Simulation summary

crystal & space group & case & theory & remark & result \\
\hline
As$_{0.39}$Te$_{0.13}$Se$_{0.48}$ glass & - & - & r²SCAN+rVV10 & a learned potential made the glass; its conductivities tend to be high & Cahill-Pohl lower limit to the thermal conductivity at 300 K 0.25 W/mK; glass-limit thermal conductivity from Cahill's formula for T ≫ Θ$_D$ 0.26 W/mK; v$_L$ 2.17 km/s; shear wave speed 1.14 km/s \\
sternbergite (AgFe$_2$S$_3$) & - & - & r2SCAN meta-GGA & - & mass-specific isochoric heat capacity at 298 K 0.428 J/g·K \\
Fm$\bar{3}$m potassium chloride (100)/P3$_1$21 tellurium(10$\bar{1}$0) heterostructure & - & - & r²SCAN+rVV10 with HSE06 band edges & - & valence band offset (KCl relative to Te) -2.87 eV; conduction band offset (KCl relative to Te) 3.31 eV \\
hexagonal BaHgO$_2$ & P6$_3$/mmc & - & DFT (PBEsol) & - & lowest optical phonon frequency at Γ (imaginary shown as negative) 21.07 1/cm; ε$_∞$ (isotropic average) 3.690; n$_∞$ (orientational average) 1.921 \\
orthorhombic AuSe$_2$Y & Pmn2$_1$ & at 300 kelvin & r²SCAN+rVV10 & - & third-order force as a percentage of the second-order force for classical thermal displacements 24; four-phonon percentage of the total scattering rate of heat-carrying phonons 18; coherence contribution to lattice thermal conductivity in percent 18 \\
(100) monoclinic SSiTe surface & P2$_1$/c & - & r²SCAN+rVV10 & - & surface formation energy 0.11 J/m^2 \\
orthorhombic dipotassium triselenide & Cmc2$_1$ & at 300 kelvin & r²SCAN+rVV10 & - & a-axis phonon thermal conductivity κ$_{ph}$ 0.93 W/mK; κ$_L$,b 0.70 W/mK; c-axis lattice thermal conductivity 0.76 W/mK \\
amorphous Ti60Zr40 oxide & - & - & r²SCAN+rVV10 & a learned potential made the glass; this method failed its lab check; its conductivities tend to be low & AF thermal conductivity at 600 K 1.33 W/mK \\
monoclinic BaLiNpO$_5$ & C2/c & - & r2SCAN meta-GGA & - & ΔE$_{hull}$ 49 meV per atom; crystal binding energy relative to isolated atoms 5.59 eV atom⁻¹; ρ 5.95 g/cm³; spin-orbit-corrected formation energy per atom -2.871 eV atom⁻¹ \\
orthorhombic Ga2Se3 & Imm2 & - & r²SCAN+rVV10 & - & Δa/a (%) per 1% ΔV/V 0.25; percent change in lattice parameter b per 1% change in volume 0.30; per cent change in c-axis length for a unit-cell volume change of 1 per cent 0.45 \\
tetragonal CaCo$_2$GeP & I4mm & - & r2SCAN meta-GGA & - & PDOS(E$_F$) of calcium 3d orbitals per eV per atom of Ca 0.26; PDOS(E$_F$) of cobalt 3d orbitals per eV per atom of Co 0.66; PDOS(E$_F$) of germanium 4s orbitals per eV per atom of Ge 0.028; PDOS(E$_F$) of germanium 4p orbitals per eV per atom of Ge 0.24; PDOS(E$_F$) of phosphorus 3p orbitals per eV per atom of P 0.22 \\
hexagonal Dy$_3$FeGaSe$_7$ & P6$_3$ & - & r2SCAN meta-GGA & - & electric field gradient (EFG) V$_{zz}$ at iron nuclei 15.6 ×10²¹ V/m²; quadrupole asymmetry parameter for iron 0.10; electric field gradient (EFG) V$_{zz}$ at gallium nuclei 0.49 ×10²¹ V/m²; quadrupole asymmetry parameter for gallium 0.29; Ga quadrupolar coupling constant C$_Q$ (absolute value) 2.01 MHz; highest NQR transition frequency for Ga 1.02 MHz \\
orthorhombic MgPt$_5$Sc$_6$ & Immm & - & r2SCAN meta-GGA & - & unscreened Drude plasma frequency ħω_p 3.86 eV; smallest principal Drude plasma energy ħω_p 3.08 eV; lowest volume plasmon energy E$_p$ 12.42 eV; −ε$_1$/ε$_2$ at 633 nm 0.58; α$_s$ (opaque sample) 39 %; luminous transmittance T$_{lum}$ for a 10 nm thin film 49 % \\
rhombohedral Ag$_3$As$_2$K$_3$ & R$\bar{3}$m & at 300 kelvin & r²SCAN+rVV10 & - & median free path of the heat carriers 10 nm; median group velocity v$_g$ of the heat carriers 1.7 km/s; median τ of heat-carrying phonons 5.5 ps \\
rhombohedral C$_2$TiV & R3m & - & DFT-LDA & - & calculated VBM–CBM gap 0.00 eV \\
Al$_{0.49}$Y$_{0.29}$Hf$_{0.22}$O$_{1.61}$ glass & - & - & r²SCAN+rVV10 & a learned potential made the glass & mass density 5.368 g/cm³; Young's modulus 134.017 GPa; average cation coordination number 5.455; average bond length 2.055 Å; energy of formation ΔE$_f$ -3.538 eV atom⁻¹ \\
(110) tetragonal COTi$_2$ surface & I4$_1$/amd & d$_{slab}$ = 7.5 Å & vdW-DF2 & doubtful: it includes the strain energy of another functional's geometry & surface formation energy 2.51 J/m^2 \\
SrAg2Au3 & P6/mmm & - & r2SCAN meta-GGA & - & PDOS(E$_F$) of strontium 4d orbitals per eV per atom of Sr 0.46; PDOS(E$_F$) of silver 4d orbitals per eV per atom of Ag 0.046; PDOS(E$_F$) of gold 5d orbitals per eV per atom of Au 0.10 \\
rhombohedral HfN$_4$ThZr$_2$ & R3m & neutral $\mathrm{V_{N}}$, N-rich & r2SCAN meta-GGA & - & E$_{form}$ 3.69 eV \\
rhombohedral C$_2$V$_2$Zr & R$\bar{3}$m & - & PBEsol+DMFT & - & long-time d-shell moment in the paramagnet (maximum over sites) 0.122 μ_B; highest instantaneous on-site magnetic moment of the d electrons 1.752 μ_B; mass enhancement m*/m 1.187 \\
(100) orthorhombic GePtSe surface & Pca2$_1$ & GeSe-terminated, with Pt beneath, from the bulk band edges & HSE06 hybrid DFT & - & surface electron affinity 4.84 eV \\
C3N3Cl3 & C2/c & - & r2SCAN meta-GGA & - & r2SCAN E$_g$ w/o SOC 4.04 eV \\
LaMg2Ag2 & I4/mmm & - & r2SCAN meta-GGA & - & ε″ (interband, 3 eV) 6.0; ε″ (interband, 5 eV) 3.6 \\
Sr5CaAg4Li2 & C2/m & - & PET-OMat-S (machine-learned potential) & - & lowest optical phonon frequency at Γ (imaginary shown as negative) 28.61 1/cm \\
tetragonal Pd$_4$ScZr$_3$ & I4/mmm & - & r2SCAN meta-GGA & - & NN Sc–Pd separation 2.81 Å; NN Zr–Pd separation 2.81 Å \\
4H-aluminium nitride & - & $\mathrm{Al_{i}}$, under the most favorable growth conditions for the defect & r²SCAN with HSE06 band edges & further charges may be stable & formation energy with the Fermi level at midgap 4.70 eV \\
(001) orthorhombic plumbic oxide surface & Pnma & d$_{slab}$ = 14.1 Å & BEEF-vdW & doubtful: it includes the strain energy of another functional's geometry & surface formation energy 0.84 J/m^2 \\
orthorhombic BaGeNi$_2$ & Pmmn & - & r2SCAN meta-GGA & - & intraband plasma frequency Ω$_p$ 3.5 eV; v$_F$,rms 0.48 ×10⁶ m/s; logarithmic average phonon frequency ω$_{log}$ 12 meV; root-mean-square phonon energy ħω_2 weighted by electron–phonon coupling 16 meV; λ⟨ω²⟩ 53 meV²; median phonon energy weighted by α²F(ω)/ω 13 meV \\
monoclinic GeO$_6$S$_2$ & P2$_1$/c & - & r2SCAN meta-GGA & - & NN S–O separation 1.55 Å; NN Ge–O separation 1.88 Å \\
tetragonal Br$_4$Cl$_2$Rb$_2$V & I4/mmm & collinear up-up-down state & DFT (PBEsol) & - & mean nearest-neighbour distance 2.656 Å \\
Fm$\bar{3}$m vanadium nitride (100)/I4/mmm Na$_4$OI$_2$(001) Schottky contact & - & - & r²SCAN+rVV10 with HSE06 band edges & this method failed a lab check: a barrier's change between two metals on one substrate & Φ$_{Bn}$ 1.68 eV; Φ$_{Bp}$ 2.05 eV \\
Ga4GeSb2Se & I-42m & - & PET-MAD-S 1.6 (machine-learned potential) & without LO-TO splitting & top zone-centre optical mode 271 1/cm \\